Simulation summary

- tetragonal Ta₃Ir₃Bi₂ in No. 129: r2SCAN+rVV10 ρ 15.55 g/cm^3, ΔE vs. competing phases 204 meV/atom, cohesive energy (E_coh) 6.90 eV/atom, electronic density of states at the Fermi level N(EF) 0.39 per eV per atom
- hexagonal boron nitride, +2.4% uniaxial deformation along [1-100]: GW (G0W0 from HSE06) computed energy band gap 6.22 eV; vs measured: unstrained BN (hexagonal, P63/mmc): band gap 6.4 eV (approximate)
- ZrSiO4 in I41/amd, vacancy of Si next to interstitial H: DFT-HSE06 (remark: v_Si can rearrange into a lower defect) binding energy Eb for V_Si⁴⁻ + Hᵢ⁺ ⇌ (V_Si-Hᵢ)³⁻ (positive = bound) 3.61 eV
- orthorhombic Ni₈AlP₂ in No. 71: DFT-r2SCAN Ni 3d contribution to N(EF) in states per eV per Ni atom 0.54, Al 3p contribution to N(EF) in states per eV per Al atom 0.25, P 3p contribution to N(EF) in states per eV per P atom 0.30
- NaCo2F6 in P312: r2SCAN+U largest site-resolved magnetic moment 3.13 μB, saturation magnetisation μ_0M_s 0.11 T, energy by which FM order is favored over the best competing order -57 meV per magnetic atom
- Y3Ag2Al3 in Cmcm, (100) surface, ending in Y3Ag2Al3 over Y3Ag2Al3: DFT-r2SCAN work function φ 3.80 eV
- rhombohedral Tm₆ReO₁₂ in No. 148: DFT-r2SCAN Tm root mean square displacement (1D RMSD) at 0 K 0.030 Å, Re root mean square displacement (1D RMSD) at 0 K 0.026 Å, O root mean square displacement (1D RMSD) at 0 K 0.055 Å
- orthorhombic La₂Te₂S in No. 62: G0W0 from r2SCAN computed direct–fundamental quasiparticle gap difference (G₀W₀, electron–hole interaction neglected) 0.00 eV
- Ag4Co2F9 in C2/c: r2SCAN+U cell volume per atom 14.1 A^3/atom
- Mg2IrGe2 in C2/m: DFT-r2SCAN bulk modulus B0 92 GPa
- orthorhombic Ca₄Pd₅P₅ in No. 63: DFT-PBEsol ħω_ph at 50% of cumulative ρ(77 K) 14 meV
- monoclinic Ge(SO₃)₂ in No. 14: DFT-r2SCAN εs 7.1
- monoclinic Pb₅SeTe₄ in No. 12, ε_biax = +3% in the (010) plane, all other strains zero: DFT-PBEsol (remark: without LO-TO splitting) highest phonon wavenumber at q = 0 (without LO–TO splitting) 107 cm⁻¹
- LuTaO4 in I41/a, Mg on Lu's site: DFT-HSE06 transition level ε(+/−) measured from the VBM 1.16 eV, transition level ε(+/−) measured down from the CBM 4.85 eV
- monoclinic Rb₂BaSn₂Te₄ in No. 12: DFT-HSE06 formation energy -0.99 eV/atom
- ilmenite-type CuVO₃ in No. 148, Mg on the Cu site, at the allowed chemical potentials that minimize its formation energy: r2SCAN with HSE06 band edges (remark: further charges may be stable) formation energy in the +1 charge state with the Fermi level at the valence band maximum -0.62 eV, formation energy in the 0 charge state with the Fermi level at the valence band maximum 0.81 eV